When Ca3N6TaY2 (No. 12) is calculated with r2SCAN, the states at Fermi level with spin-orbit coupling is 0.57 per eV per atom and the cohesive energy with spin-orbit coupling is 5.69 eV/atom. We ran r2SCAN on La3Pt2Ru (No. 123) and found that its states at Fermi level with spin-orbit coupling is 0.43 per eV per atom and its cohesive energy with spin-orbit coupling is 5.45 eV/atom. We ran r2SCAN on GdSn2Zn (No. 129) and found that its states at Fermi level with spin-orbit coupling is 0.35 per eV per atom. When NOs2Zr4 (No. 227) is calculated with r2SCAN, the states at Fermi level with spin-orbit coupling is 0.41 per eV per atom and the cohesive energy with spin-orbit coupling is 7.02 eV/atom.